When Ca3AsCl3 (space group No. 221) (at the lattice parameters of Ca3PCl3) is calculated with LDA, the Poisson's ratio ν_H in the Hill approximation is 0.245, the longitudinal sound velocity v_l (polycrystalline) is 5.694 km s⁻¹, the speed of sound (shear waves, polycrystal) is 3.310 km s⁻¹ and the Debye temperature derived from elastic moduli is 375.5 K. We ran PBE+D3 on an isolated sheet of Bi2Se3 (bilayer, parallel stacking, Se above subsurface Se) and found that its binding energy per unit area between the two layers is 0.329 J/m².